First-principles data

With r2SCAN+SOC, we obtain for holes in Mg8ZnN6 [P63/mcm] a thermopower at 900 K for a doping level of 1e+18 cm⁻³ of 785 μV/K, a thermopower at 900 K for a doping level of 1e+19 cm⁻³ of 587 μV/K, a thermopower at 900 K for a doping level of 1e+20 cm⁻³ of 388 μV/K and a thermopower at 900 K for a doping level of 1e+21 cm⁻³ of 190 μV/K.

Calculations on holes in ordered W₀.₅Mo₀.₅Se₂ [P6̄m2] with r2SCAN+SOC (remark: The undoped crystal's own electrons and holes change the coefficient by 10 μV/K or more up to 10¹⁸ per cm³ at 900 K, and the second set's often at heavier doping and lower temperature too. Those values hang on the gap, and on giving electrons and holes the same relaxation time. r2SCAN usually makes a gap too narrow. HSE06 gives these bands a gap of 1.30 eV) yield a thermopower at 900 K for a doping level of 1e+18 cm⁻³ of 410 μV/K, a thermopower at 900 K for a doping level of 1e+19 cm⁻³ of 453 μV/K, a thermopower at 900 K for a doping level of 1e+20 cm⁻³ of 262 μV/K and a thermopower at 900 K for a doping level of 1e+21 cm⁻³ of 103 μV/K.

Calculations on electrons in HfTiS4 [P2/m] with r2SCAN+SOC (remark: The undoped crystal's own electrons and holes change the coefficient by 10 μV/K or more up to 10¹⁹ per cm³ at 600 K and up to 10²⁰ at 900 K, and the second set's often at heavier doping and lower temperature too. Those values, of which some even have their sign reversed, hang on the gap, and on giving electrons and holes the same relaxation time. r2SCAN usually makes a gap too narrow. HSE06 gives these bands a gap of 1.08 eV) yield a thermopower at 900 K for a doping level of 1e+18 cm⁻³ of 64 μV/K, a thermopower at 900 K for a doping level of 1e+19 cm⁻³ of -96 μV/K, a thermopower at 900 K for a doping level of 1e+20 cm⁻³ of -343 μV/K and a thermopower at 900 K for a doping level of 1e+21 cm⁻³ of -182 μV/K.

With HSE06+SOC, we obtain for electrons in Sr₆CaZr(BO₃)₆ [R3̄] (remark: The electrons are so heavy that they may hop rather than move in bands, which the calculation assumes) a thermopower at 900 K for a doping level of 1e+18 cm⁻³ of -802 μV/K, a thermopower at 900 K for a doping level of 1e+19 cm⁻³ of -603 μV/K, a thermopower at 900 K for a doping level of 1e+20 cm⁻³ of -404 μV/K and a thermopower at 900 K for a doping level of 1e+21 cm⁻³ of -203 μV/K.

With HSE06+SOC, we obtain for holes in ordered GeTe₀.₂Se₀.₈ [C2/m] a thermopower at 900 K for a doping level of 1e+18 cm⁻³ of 137 μV/K, a thermopower at 900 K for a doping level of 1e+19 cm⁻³ of 237 μV/K and a thermopower at 900 K for a doping level of 1e+20 cm⁻³ of 161 μV/K.

Calculations on holes in MgGe2O5 [C2/c] with r2SCAN+SOC yield a thermopower at 900 K for a doping level of 1e+18 cm⁻³ of 826 μV/K, a thermopower at 900 K for a doping level of 1e+19 cm⁻³ of 628 μV/K, a thermopower at 900 K for a doping level of 1e+20 cm⁻³ of 430 μV/K and a thermopower at 900 K for a doping level of 1e+21 cm⁻³ of 233 μV/K.

Calculations on holes in La₂NSeF [C2/m] with HSE06+SOC yield a thermopower at 900 K for a doping level of 1e+18 cm⁻³ of 787 μV/K, a thermopower at 900 K for a doping level of 1e+19 cm⁻³ of 588 μV/K, a thermopower at 900 K for a doping level of 1e+20 cm⁻³ of 390 μV/K and a thermopower at 900 K for a doping level of 1e+21 cm⁻³ of 190 μV/K.

With r2SCAN+SOC, we obtain for holes in reidite (zirconium silicate) [I4₁/a] a thermopower at 900 K for a doping level of 1e+18 cm⁻³ of 850 μV/K, a thermopower at 900 K for a doping level of 1e+19 cm⁻³ of 652 μV/K, a thermopower at 900 K for a doping level of 1e+20 cm⁻³ of 454 μV/K and a thermopower at 900 K for a doping level of 1e+21 cm⁻³ of 259 μV/K.

With HSE06+SOC, we obtain for holes in Ba₂Ge₅Si₃O₁₈ [P6̄] a thermopower at 900 K for a doping level of 1e+18 cm⁻³ of 786 μV/K, a thermopower at 900 K for a doping level of 1e+19 cm⁻³ of 588 μV/K, a thermopower at 900 K for a doping level of 1e+20 cm⁻³ of 390 μV/K and a thermopower at 900 K for a doping level of 1e+21 cm⁻³ of 191 μV/K.

With r2SCAN+SOC, we obtain for holes in TlDyS₂ [R3̄m] a thermopower at 900 K for a doping level of 1e+18 cm⁻³ of 524 μV/K, a thermopower at 900 K for a doping level of 1e+19 cm⁻³ of 329 μV/K and a thermopower at 900 K for a doping level of 1e+20 cm⁻³ of 152 μV/K.

Calculations on electrons in C5H6BiCl4N [Cc] with HSE06+SOC yield a thermopower at 900 K for a doping level of 1e+18 cm⁻³ of -713 μV/K, a thermopower at 900 K for a doping level of 1e+19 cm⁻³ of -515 μV/K, a thermopower at 900 K for a doping level of 1e+20 cm⁻³ of -316 μV/K and a thermopower at 900 K for a doping level of 1e+21 cm⁻³ of -117 μV/K.

With HSE06+SOC, we obtain for electrons in BaNi2P4 [Immm] a thermopower at 900 K for a doping level of 1e+18 cm⁻³ of 18 μV/K, a thermopower at 900 K for a doping level of 1e+19 cm⁻³ of 18 μV/K, a thermopower at 900 K for a doping level of 1e+20 cm⁻³ of 17 μV/K and a thermopower at 900 K for a doping level of 1e+21 cm⁻³ of 15 μV/K.

Calculations on holes in CaAl₂TiO₆ [C2/c] with r2SCAN+SOC (remark: The holes are so heavy that they may hop rather than move in bands, which the calculation assumes) yield a thermopower at 900 K for a doping level of 1e+18 cm⁻³ of 853 μV/K, a thermopower at 900 K for a doping level of 1e+19 cm⁻³ of 655 μV/K, a thermopower at 900 K for a doping level of 1e+20 cm⁻³ of 457 μV/K and a thermopower at 900 K for a doping level of 1e+21 cm⁻³ of 260 μV/K.

With HSE06+SOC, we obtain for electrons in ZnInAsSe [R3m] a thermopower at 900 K for a doping level of 1e+18 cm⁻³ of -332 μV/K and a thermopower at 900 K for a doping level of 1e+19 cm⁻³ of -157 μV/K.

Calculations on holes in AgIn₃Sb₂Te₂ [P4̄m2] with HSE06+SOC yield a thermopower at 900 K for a doping level of 1e+18 cm⁻³ of -93 μV/K, a thermopower at 900 K for a doping level of 1e+19 cm⁻³ of 261 μV/K, a thermopower at 900 K for a doping level of 1e+20 cm⁻³ of 194 μV/K and a thermopower at 900 K for a doping level of 1e+21 cm⁻³ of 72 μV/K.

Calculations on electrons in K₂Li(NH₂)₃ [P4₂/m] with HSE06+SOC yield a thermopower at 900 K for a doping level of 1e+18 cm⁻³ of -555 μV/K, a thermopower at 900 K for a doping level of 1e+19 cm⁻³ of -358 μV/K and a thermopower at 900 K for a doping level of 1e+20 cm⁻³ of -174 μV/K.

With r2SCAN+SOC, we obtain for electrons in Ti2Pt2InBi [I-42d] (remark: The undoped crystal's own electrons and holes change the coefficient by 10 μV/K or more up to 10¹⁸ per cm³ at 600 K and up to 10²⁰ at 900 K, and the second set's often at heavier doping and lower temperature too. Those values, of which some even have their sign reversed, hang on the gap, and on giving electrons and holes the same relaxation time) a thermopower at 900 K for a doping level of 1e+18 cm⁻³ of 159 μV/K, a thermopower at 900 K for a doping level of 1e+19 cm⁻³ of -131 μV/K, a thermopower at 900 K for a doping level of 1e+20 cm⁻³ of -416 μV/K and a thermopower at 900 K for a doping level of 1e+21 cm⁻³ of -235 μV/K.

Calculations on electrons in LaPdAs [P63/mmc] with HSE06+SOC yield a thermopower at 900 K for a doping level of 1e+20 cm⁻³ of -8 μV/K and a thermopower at 900 K for a doping level of 1e+21 cm⁻³ of -83 μV/K.

Calculations on holes in K4SiO4 [P21/c] with HSE06+SOC (remark: The holes are so heavy that they may hop rather than move in bands, which the calculation assumes) yield a thermopower at 900 K for a doping level of 1e+18 cm⁻³ of 856 μV/K, a thermopower at 900 K for a doping level of 1e+19 cm⁻³ of 657 μV/K, a thermopower at 900 K for a doping level of 1e+20 cm⁻³ of 459 μV/K and a thermopower at 900 K for a doping level of 1e+21 cm⁻³ of 259 μV/K.

Calculations on holes in MgSnO₃ (magnesium metastannate) [I4/mcm] with HSE06+SOC yield a thermopower at 900 K for a doping level of 1e+18 cm⁻³ of 877 μV/K, a thermopower at 900 K for a doping level of 1e+19 cm⁻³ of 678 μV/K, a thermopower at 900 K for a doping level of 1e+20 cm⁻³ of 480 μV/K and a thermopower at 900 K for a doping level of 1e+21 cm⁻³ of 280 μV/K.

Calculations on holes in YAuO₂ [R3̄m] with HSE06+SOC yield a thermopower at 900 K for a doping level of 1e+18 cm⁻³ of 838 μV/K, a thermopower at 900 K for a doping level of 1e+19 cm⁻³ of 640 μV/K, a thermopower at 900 K for a doping level of 1e+20 cm⁻³ of 441 μV/K and a thermopower at 900 K for a doping level of 1e+21 cm⁻³ of 242 μV/K.

With r2SCAN+SOC, we obtain for holes in Sr₂Te₃O₈ [C2/c] (remark: The holes are so heavy that they may hop rather than move in bands, which the calculation assumes) a thermopower at 900 K for a doping level of 1e+18 cm⁻³ of 812 μV/K, a thermopower at 900 K for a doping level of 1e+19 cm⁻³ of 614 μV/K, a thermopower at 900 K for a doping level of 1e+20 cm⁻³ of 415 μV/K and a thermopower at 900 K for a doping level of 1e+21 cm⁻³ of 215 μV/K.

Calculations on electrons in BiInO₃ (bismuth indate) [Pcca] with r2SCAN+SOC yield a thermopower at 900 K for a doping level of 1e+18 cm⁻³ of -503 μV/K, a thermopower at 900 K for a doping level of 1e+19 cm⁻³ of -308 μV/K and a thermopower at 900 K for a doping level of 1e+20 cm⁻³ of -134 μV/K.

With HSE06+SOC, we obtain for electrons in ZnInGaTe₄ [I4̄] a thermopower at 900 K for a doping level of 1e+18 cm⁻³ of -618 μV/K, a thermopower at 900 K for a doping level of 1e+19 cm⁻³ of -421 μV/K, a thermopower at 900 K for a doping level of 1e+20 cm⁻³ of -235 μV/K and a thermopower at 900 K for a doping level of 1e+21 cm⁻³ of -101 μV/K.